Task: estimate the r2SCAN meta-GGA result for Sr₈IrGa₂ (No. 12).
Answer: E_hull 99 meV atom⁻¹, atomisation energy per atom 2.66 eV atom⁻¹, DOS at the Fermi level 0.87 per eV per atom, bare Sommerfeld coefficient 22.5 mJ/(mol K²), volumetric mass density 4.31 g/cc and E_form (SOC) -0.182 eV atom⁻¹

Q: What does r2SCAN meta-GGA give for Co7P4 (P-6m2)?
A: The E_hull is 69 meV atom⁻¹, the atomisation energy per atom is 4.63 eV atom⁻¹, the DOS at the Fermi level is 0.37 per eV per atom, the bare Sommerfeld coefficient is 9.6 mJ/(mol K²) and the volumetric mass density is 7.46 g/cc.

Q: What does r²SCAN+U+rVV10 give for CsK2CrCl8 (P2/m)?
A: The E_hull is 79 meV atom⁻¹, the DOS at the Fermi level is 0.53 per eV per atom, the bare Sommerfeld coefficient is 14.9 mJ/(mol K²) and the volumetric mass density is 2.90 g/cc.

Q: What does r²SCAN+rVV10 give for TaWS₄ (No. 6)?
A: The E_hull is 11 meV atom⁻¹, the atomisation energy per atom is 5.89 eV atom⁻¹, the DOS at the Fermi level is 0.33 per eV per atom, the bare Sommerfeld coefficient is 4.68 mJ/(mol K²), the volumetric mass density is 7.31 g/cc and the E_form (SOC) is -1.041 eV atom⁻¹.

Task: estimate the DFT (PBEsol) result for Y₃InN (No. 221).
Answer: directionally averaged linear coefficient of thermal expansion (CTE) at room temperature 8.519 10⁻⁶/K, mean Gruneisen parameter ⟨γ⟩ (300 K) 1.353, Cp at room temperature 116.80 J/(mol K) and entropy at 298.15 K 162.75 J/(mol K)

Q: What does r2SCAN meta-GGA give for Ca₃STe₂ (No. 164)?
A: The lowest zone-centre optic mode frequency (negative when imaginary) is 75.67 cm^-1, the directionally averaged linear coefficient of thermal expansion (CTE) at room temperature is 15.06 10⁻⁶/K, the α⊥c(300 K) is 15.86 10⁻⁶/K, the linear expansion coefficient α∥c at room temperature is 13.45 10⁻⁶/K, the mean Gruneisen parameter ⟨γ⟩ (300 K) is 1.516 and the Cp at room temperature is 145.98 J/(mol K).

Task: estimate the r²SCAN+U result for Li₂Fe₃SnO₈ (No. 9).
Answer: constant-volume heat capacity at 50 K 22 J/(mol K), constant-volume heat capacity at 100 K 83 J/(mol K), constant-volume heat capacity at 200 K 200 J/(mol K), constant-volume heat capacity at 298 K 263 J/(mol K), constant-volume heat capacity at 600 K 323 J/(mol K) and constant-volume heat capacity at 1000 K 339 J/(mol K)

Task: estimate the PBEsol+DMFT result for NbGe₂O₆ (No. 162).
Answer: γ 21.501 mJ/(mol K²)